First-principles data

Q: What does r²SCAN give for TiPt2Se4Te2 (space group P-3m1)?
A: The density of states within about 0.2 eV of the Fermi energy is 0.292 states/eV per atom, the spin polarisation of the electronic states near the Fermi level is 62.59 % and the max. atomic spin moment ms is 0.255 Bohr magnetons.